Calculated properties

Formula, Symmetry, Method, Remark, Result
FePt₅, P6̄2m, r²SCAN, -, cell volume 89.84 Å³; number of formula units Z 1
Ba2AgO3, Immm, PBEsol, -, unit cell volume 211.8 Å³; number of formula units Z 2
Rh₂Sb₂SnZr, P4̄m2, r2SCAN+rVV10, -, conventional cell volume (12 atoms) 253.0 Å³
Ba₂CrNbS₆, Fm3̄m, PBEsol, not the ground state, unit cell volume (40 atoms) 853.7 Å³; volume per atom 21.34 Å³
AgBa₃Cr₄O₃₂P₈, P1, HSE06, -, cell volume (48 atoms) 649.9 Å³
GeIrTa, P4̄2m, PET-OMat-S (machine-learned potential), -, unit cell volume 223.8 Å³; number of atoms in the cell 12; volume per atom 18.65 Å³
La3Pd2, I4/mmm, PBEsol, -, unit-cell volume (Z = 2) 253.4 Å³
NdFe2Ge2, I4/mmm, r²SCAN, -, cell volume 175.6 Å³; number of formula units Z 2; volume per atom 17.56 Å³
GaNbNi, F4̄3m, PBE, -, cell volume 190.4 Å³; number of formula units Z 4
CaY3Pd4, Im-3m, r²SCAN, -, unit-cell volume (16 atoms) 341.6 Å³; volume per atom 21.35 Å³
MgO₅TiZr, Amm2, rigid-ion Morse (force field), -, cell volume V 409.0 Å³; number of formula units Z 4
CsF₆K₂Rh, R3m, r²SCAN, -, "unit cell volume (hexagonal axes, 30 atoms) 543.9 Å³"
BaGe, Cmcm, PBE, -, cell volume V 270.6 Å³; number of formula units Z 4
Ti, Im-3m, r²SCAN, -, cell volume V (2 atoms) 34.44 Å³
Ge₂MoSi₄Ti₂, C222, r²SCAN, -, unit cell volume (18 atoms) 257.6 Å³; volume per atom 14.31 Å³
Ag2BeSiTe4, I-4, r²SCAN, -, unit cell volume (16 atoms) 449.4 Å³